| crystal | functional | refr. index | birefringence magnitude |
|---|---|---|---|
| tetragonal cesium azide | r2SCAN, of the electrons alone, at long wavelengths | 1.595 | 0.171 |